At the r²SCAN + SOC level, holes in cubic BaTiO3 (Pm-3m) shows a S at carrier concentration 1e+18 cm⁻³ and T = 600 K of 826 uV/K, a S at carrier concentration 1e+19 cm⁻³ and T = 600 K of 628 uV/K, a S at carrier concentration 1e+20 cm⁻³ and T = 600 K of 430 uV/K and a S at carrier concentration 1e+21 cm⁻³ and T = 600 K of 235 uV/K. According to HSE06 + SOC, electron transport in BaPd2P4 (I4/mmm, tetragonal) has a S at carrier concentration 1e+18 cm⁻³ and T = 600 K of 37 uV/K, a S at carrier concentration 1e+19 cm⁻³ and T = 600 K of 37 uV/K, a S at carrier concentration 1e+20 cm⁻³ and T = 600 K of 37 uV/K and a S at carrier concentration 1e+21 cm⁻³ and T = 600 K of -10 uV/K. According to HSE06 + SOC, positive charge carriers (holes) in BaYAgTe3 (Cmcm, orthorhombic) has a S at carrier concentration 1e+18 cm⁻³ and T = 600 K of 485 uV/K, a S at carrier concentration 1e+19 cm⁻³ and T = 600 K of 295 uV/K, a S at carrier concentration 1e+20 cm⁻³ and T = 600 K of 144 uV/K and a S at carrier concentration 1e+21 cm⁻³ and T = 600 K of 42 uV/K. At the HSE06 + SOC level, electrons in Mg2CdSeS2 (Cmc21) shows a S at carrier concentration 1e+18 cm⁻³ and T = 600 K of -399 uV/K, a S at carrier concentration 1e+19 cm⁻³ and T = 600 K of -209 uV/K and a S at carrier concentration 1e+20 cm⁻³ and T = 600 K of -68 uV/K. According to HSE06 + SOC, positive charge carriers (holes) in ZnInGaSe3S (P1, triclinic) has a S at carrier concentration 1e+18 cm⁻³ and T = 600 K of 641 uV/K, a S at carrier concentration 1e+19 cm⁻³ and T = 600 K of 445 uV/K, a S at carrier concentration 1e+20 cm⁻³ and T = 600 K of 263 uV/K and a S at carrier concentration 1e+21 cm⁻³ and T = 600 K of 116 uV/K. According to HSE06 + SOC, positive charge carriers (holes) in cubic zinc indium sulfide has a S at carrier concentration 1e+18 cm⁻³ and T = 600 K of 802 uV/K, a S at carrier concentration 1e+19 cm⁻³ and T = 600 K of 604 uV/K, a S at carrier concentration 1e+20 cm⁻³ and T = 600 K of 405 uV/K and a S at carrier concentration 1e+21 cm⁻³ and T = 600 K of 208 uV/K. At the HSE06 + SOC level, holes in PdSe6Br2 (P-1) shows a S at carrier concentration 1e+18 cm⁻³ and T = 600 K of 648 uV/K, a S at carrier concentration 1e+19 cm⁻³ and T = 600 K of 451 uV/K, a S at carrier concentration 1e+20 cm⁻³ and T = 600 K of 258 uV/K and a S at carrier concentration 1e+21 cm⁻³ and T = 600 K of 99 uV/K. According to HSE06 + SOC, electron transport in La6UO12 (R-3, rhombohedral) (remark: The electrons are so heavy that they may hop rather than move in bands, which the calculation assumes) has a S at carrier concentration 1e+18 cm⁻³ and T = 600 K of -749 uV/K, a S at carrier concentration 1e+19 cm⁻³ and T = 600 K of -551 uV/K, a S at carrier concentration 1e+20 cm⁻³ and T = 600 K of -351 uV/K and a S at carrier concentration 1e+21 cm⁻³ and T = 600 K of -139 uV/K. At the HSE06 + SOC level, holes in Y2Si3O3N4 (P-421m) shows a S at carrier concentration 1e+18 cm⁻³ and T = 600 K of 662 uV/K, a S at carrier concentration 1e+19 cm⁻³ and T = 600 K of 464 uV/K, a S at carrier concentration 1e+20 cm⁻³ and T = 600 K of 271 uV/K and a S at carrier concentration 1e+21 cm⁻³ and T = 600 K of 104 uV/K. According to HSE06 + SOC, electrons in Ba2SiTe4 (P21/m) has a S at carrier concentration 1e+18 cm⁻³ and T = 600 K of -592 uV/K, a S at carrier concentration 1e+19 cm⁻³ and T = 600 K of -395 uV/K, a S at carrier concentration 1e+20 cm⁻³ and T = 600 K of -202 uV/K and a S at carrier concentration 1e+21 cm⁻³ and T = 600 K of -52 uV/K. At the HSE06 + SOC level, electron transport in indium monoselenide (I4/mmm, tetragonal) shows a S at carrier concentration 1e+18 cm⁻³ and T = 600 K of -44 uV/K, a S at carrier concentration 1e+19 cm⁻³ and T = 600 K of -132 uV/K, a S at carrier concentration 1e+20 cm⁻³ and T = 600 K of -156 uV/K and a S at carrier concentration 1e+21 cm⁻³ and T = 600 K of -41 uV/K. At the r²SCAN + SOC level, positive charge carriers (holes) in zinc-blende boron nitride shows a S at carrier concentration 1e+18 cm⁻³ and T = 600 K of 681 uV/K, a S at carrier concentration 1e+19 cm⁻³ and T = 600 K of 483 uV/K, a S at carrier concentration 1e+20 cm⁻³ and T = 600 K of 288 uV/K and a S at carrier concentration 1e+21 cm⁻³ and T = 600 K of 115 uV/K. At the HSE06 + SOC level, electron transport in Na3RuH7 (P42/mnm, tetragonal) shows a S at carrier concentration 1e+18 cm⁻³ and T = 600 K of -628 uV/K, a S at carrier concentration 1e+19 cm⁻³ and T = 600 K of -430 uV/K, a S at carrier concentration 1e+20 cm⁻³ and T = 600 K of -234 uV/K and a S at carrier concentration 1e+21 cm⁻³ and T = 600 K of -73 uV/K. According to HSE06 + SOC, positive charge carriers (holes) in BaAg2SnSeS3 (P1, triclinic) has a S at carrier concentration 1e+18 cm⁻³ and T = 600 K of 480 uV/K, a S at carrier concentration 1e+19 cm⁻³ and T = 600 K of 286 uV/K and a S at carrier concentration 1e+20 cm⁻³ and T = 600 K of 116 uV/K. According to HSE06 + SOC, positive charge carriers (holes) in Bi3SbSe6 (P21/m, monoclinic) has a S at carrier concentration 1e+18 cm⁻³ and T = 600 K of 658 uV/K, a S at carrier concentration 1e+19 cm⁻³ and T = 600 K of 466 uV/K, a S at carrier concentration 1e+20 cm⁻³ and T = 600 K of 270 uV/K and a S at carrier concentration 1e+21 cm⁻³ and T = 600 K of 97 uV/K. According to r²SCAN + SOC, electron transport in Sr2(CN2)Cl2 (C2/m, monoclinic) has a S at carrier concentration 1e+18 cm⁻³ and T = 600 K of -500 uV/K, a S at carrier concentration 1e+19 cm⁻³ and T = 600 K of -305 uV/K, a S at carrier concentration 1e+20 cm⁻³ and T = 600 K of -139 uV/K and a S at carrier concentration 1e+21 cm⁻³ and T = 600 K of -97 uV/K.